Simulation summary

formula  space group  case  functional  valence-band deformation potential [eV]
ZrAuIn  F-43m, #216  temperature: 900, bands: hse06, carriers: holes, doping: 19  strained cells' levels (r2SCAN, without spin-orbit coupling)  1.3
Sb4Te3S3  R3m  -  strained cells' levels (r2SCAN, without spin-orbit coupling)  3.7
Bi4Te5S  R-3m  temperature: 600, bands: hse06, carriers: holes, doping: 19  strained cells' levels (r2SCAN, without spin-orbit coupling)  4.3
CaZrN2  R-3m, #166  -  strained cells' levels (r2SCAN, without spin-orbit coupling)  3.5
Mg3Te2Se  Cc, #9  -  strained cells' levels (r2SCAN, without spin-orbit coupling)  2.1
Ga2SiS  I-42d  temperature: 900, bands: hse06, carriers: holes, doping: 19  strained cells' levels (r2SCAN, without spin-orbit coupling)  1.2